Simulation summary

Formula  Symmetry  Theory  Remark  Result
Tl2NpO4  I4/mmm  r²SCAN+U  -  magnetic moment 0.00 μB per formula unit
SnIn2Li2Si  I-42d  r²SCAN  -  magnetic moment 0.00 μB per formula unit
MnMg5S6  C2/m  GGA-PBEsol  other calculations of this phase find no net moment  net magnetic moment 5.00 μB/formula unit
zinc blende HgSe  -  GGA-PBEsol  -  total spin moment 0.00 μB/formula unit
Cs2CdNiF6  Fm-3m  mBJ  not the ground state  net moment per formula unit 2.0 μB
In2Bi2Se5  P-3m1  r²SCAN+rVV10  -  net magnetic moment 0.00 μB/formula unit
Ra(ClO2)2  C2/m  r²SCAN  -  total magnetic moment 0.00 μB per formula unit
PdRhMg2  Fm-3m  GGA-PBEsol  -  total magnetic moment per formula unit 0.00 μB
β-Ga2O3  C2/m  HSE  -  total spin moment 0.00 μB/formula unit
MgCa2Li3  P63/mmc  GGA-PBE  -  net moment 0.00 μB per formula unit
CrCoFe6  I4/mmm  GGA-PBEsol  doubtful; another spin order may be lower  total spin moment per formula unit 13.08 μB
Al2Se3  P1  HSEsol  -  magnetic moment 0.00 μB per formula unit
InNb7Zr8C16  P-1  r²SCAN  -  net moment 0.00 μB per formula unit
ScFeP  P-62m  r²SCAN  -  total spin moment 0.5 μB/formula unit
Ti2NiMnO6  R3  mBJ  not the ground state  net moment per formula unit 7.0 μB
Ni5O6  C2/m  r²SCAN+U  the magnetic order is undecided  net moment 0.00 μB/formula unit